Calculated properties

| Formula | Symmetry | Method | Remark | Net moment per formula unit [μB] |
|---|---|---|---|---|
| cesium oxide CsO<sub>3</sub> | #14 | r2SCAN | - | 0.00 |
| Zn<sub>4</sub>Cd<sub>4</sub>Mg<sub>7</sub>PbS<sub>16</sub> | #82 | r2SCANh | - | 0.00 |
| potassium zirconium fluoride K<sub>2</sub>ZrF<sub>6</sub> | #139 | HSE06 | - | 0.00 |
| lanthanum tantalum oxide LaTaO<sub>4</sub> | #57 | r2SCAN+rVV10 | - | 0.00 |
| Hf2TaTiO8 | C222 | LAK | another spin order may be lower | 1.00 |
| barium copper germanide Ba<sub>2</sub>Cu<sub>3</sub>Ge<sub>5</sub> | #72 | r2SCAN | - | 0.00 |
| MgIr<sub>2</sub>Sn<sub>2</sub> intermetallic | #164 | r2SCAN | - | 0.00 |
| cesium lithium sulfide CsLiS | #129 | r2SCAN | - | 0.00 |
| lanthanum manganese silicide LaMnSi | #129 | rVV10 | - | 1.83 |
| sodium beryllium tin fluoride NaBeSnF<sub>7</sub> | #14 | r2SCAN+rVV10 | - | 0.00 |
| CaMgFeTe3 | Cm | r2SCAN | the magnetic order is undecided | 0.26 |
| ScCoSn | P63/mmc | r2SCAN | - | 0.00 |
| BiInTe2 | R-3m | r2SCAN+rVV10 | - | 0.00 |
| cesium potassium copper selenide Cs<sub>16</sub>KCu<sub>15</sub>Se<sub>16</sub> | #12 | HSEsol | - | 0.00 |
| Ti<sub>4</sub>GaSe<sub>4</sub>S<sub>4</sub> | #216 | r2SCAN | - | 0.00 |
| Ni<sub>8</sub>CuAu<sub>3</sub> intermetallic | #187 | PBEsol | doubtful; another spin order may be lower | 3.15 |
| HCl<sub>2</sub>O<sub>2</sub>Br | #4 | r2SCAN+D4 | - | 0.00 |
| MoNbSeTe<sub>3</sub> | #156 | rVV10 | doubtful: two programs disagree under rVV10; another spin order may be lower | 0.54 |
| thorium nickel phosphide ThNiP | #109 | BEEF-vdW | - | 0.00 |
| Mg2Ir3Si | P63/mmc | PBEsol | - | 0.00 |
| CsH<sub>5</sub>S<sub>2</sub>Se | #26 | HSE06 | - | 0.00 |
| PtGaSe | P21/c | r2SCAN | - | 0.00 |
| tin tantalum sulfide SnTa<sub>3</sub>S<sub>6</sub> | #193 | r2SCAN | - | 0.00 |
| Heusler SnPd<sub>2</sub>Y | - | PBEsol | - | 0.00 |